First-principles data

[DFT (r2SCAN)] zirconium aluminum boride Zr2AlB2 (#65): average net Bader charge per Zr atom = 1.37 e, average net Bader charge per Al atom = -0.09 e, average net Bader charge per B atom = -1.32 e
[r2SCAN+rVV10] cesium platinum antimonide Cs5PtSb2 (#166): average net Bader charge per Cs atom = 0.66 e, average net Bader charge per Pt atom = -1.05 e, average net Bader charge per Sb atom = -1.13 e
[DFT (r2SCAN)] Ni-Cu compound NiCu2 (#8): average net Bader charge per Ni atom = -0.06 e, average net Bader charge per Cu atom = 0.03 e
[DFT (r2SCAN)] Zr-Mo-Fe compound Zr2MoFe3 (#166): average net Bader charge per Zr atom = 1.29 e, average net Bader charge per Mo atom = -0.78 e, average net Bader charge per Fe atom = -0.60 e
[DFT (r2SCAN)] cesium bismuth chromium oxide CsBiCr2O8 (#147): average net Bader charge per Cs atom = 0.92 e, average net Bader charge per Bi atom = 2.18 e, average net Bader charge per Cr atom = 2.19 e, average net Bader charge per O atom = -0.94 e
[r2SCAN+rVV10] La8P3NTe4 (#166): average net Bader charge per La atom = 1.59 e, average net Bader charge per P atom = -1.87 e, average net Bader charge per N atom = -1.88 e, average net Bader charge per Te atom = -1.31 e
[r2SCAN+rVV10] lithium silver tin chloride LiAgSnCl4 (#74): average net Bader charge per Li atom = 0.91 e, average net Bader charge per Ag atom = 0.62 e, average net Bader charge per Sn atom = 1.34 e, average net Bader charge per Cl atom = -0.72 e
[r2SCAN+U] cesium cadmium molybdenum fluoride CsCdMoF6 (#74): average net Bader charge per Cs atom = 0.95 e, average net Bader charge per Cd atom = 1.51 e, average net Bader charge per Mo atom = 2.17 e, average net Bader charge per F atom = -0.77 e
[DFT (r2SCAN)] scheelite ErVO4: average net Bader charge per Er atom = 2.29 e, average net Bader charge per V atom = 2.31 e, average net Bader charge per O atom = -1.15 e
[DFT (r2SCAN)] cobalt indium protactinium sulfide CoInPaS3 (#63): average net Bader charge per Co atom = 0.46 e, average net Bader charge per In atom = 0.73 e, average net Bader charge per Pa atom = 2.10 e, average net Bader charge per S atom = -1.10 e
[DFT (r2SCAN)] CsK5Ru2O9 (Pnma): average net Bader charge per Cs atom = 0.88 e, average net Bader charge per K atom = 0.84 e, average net Bader charge per Ru atom = 2.09 e, average net Bader charge per O atom = -1.03 e
[r2SCAN+U] garnet-type Mn3Fe2Ge3O12: average net Bader charge per Mn atom = 1.59 e, average net Bader charge per Fe atom = 1.99 e, average net Bader charge per Ge atom = 2.42 e, average net Bader charge per O atom = -1.34 e